DFT (r2SCAN) run on orthorhombic RuCoCr2 (space group Pmmm, orthorhombic) finished: imaginary part of the interband dielectric function at 0.5 eV = 71, imaginary part of the interband dielectric function at 0.75 eV = 42, imaginary part of the interband dielectric function at 1 eV = 26, imaginary part of the interband dielectric function at 1.25 eV = 26, imaginary part of the interband dielectric function at 1.5 eV = 30, imaginary part of the interband dielectric function at 2 eV = 33